Calculated properties

Li$_2$Ag$_4$O$_3$ [P-3m1, No. 164] / LDA / unit cell volume 107.5 Å³ / number of atoms in the cell 9
Rb$_2$PdH$_2$ [I4/mmm, No. 139] / LDA / unit cell volume (10 atoms) 211.6 Å³
B2 PdBe / r2SCAN / unit cell volume 22.24 Å³ / number of formula units Z 1
As$_4$SSe$_3$I$_4$ [Pm, No. 6] / PBE+D3(BJ) / unit cell volume 331.8 Å³ / number of formula units Z 1 / volume per atom 27.65 Å³
Cs$_2$SiF$_2$Br$_2$Cl$_2$ [Fmmm, No. 69] / HSE06 / unit cell volume 1134 Å³ / number of atoms in the cell 36
MoV$_2$ [Fd-3m, No. 227] / r2SCAN / unit cell volume (Z = 8) 340.8 Å³
TaAu$_3$Zn$_2$ [P4/mmm, No. 123] / HSE06 / unit cell volume (Z = 1) 98.38 Å³
ZnSnO$_2$ [P4/nmm, No. 129] / MACE-MPA-0 (machine-learned potential) / unit cell volume 137.8 Å³ / number of formula units Z 2
zincblende gallium monoarsenide / MACE-MPA-0 (machine-learned potential) / unit cell volume (Z = 4) 189.0 Å³
Na$_3$AuSe$_2$ [R-3c, No. 167] / r2SCAN+rVV10 / unit cell volume (hexagonal axes) 908.3 Å³ / number of atoms in the cell 36
ordered Ga$_{0.25}$In$_{0.75}$As [Pmm2, No. 25] / revTPSS / unit cell volume (8 atoms) 216.7 Å³
NaCdHBr$_2$ [Pmmm, No. 47] / PBEsol / unit cell volume 110.3 Å³ / number of formula units Z 1 / volume per atom 22.06 Å³